Calculated properties

Formula; Symmetry; Functional; a-axis thermal pressure coefficient at 300 K [MPa/K]; Compressive thermal stress along b per unit temperature rise in a fixed cell at 300 K [MPa/K]; Thermal pressure slope ∂Pth/∂T along c at 300 K [MPa/K]
orthorhombic Cd1 P2; Pna2₁; r2SCAN; 1.2; 1.3; 1.2
rhombohedral Ba1 Ni4 O8; R3̄m; r2SCAN+U; 1.9; 1.9; 1.4